We ran DFT (r2SCAN) on the La(SO₄)Cl(112̄) surface in No. 14 (terminated by O over O) and found that its outer atoms move out from slab middle (O) is -0.32 Å.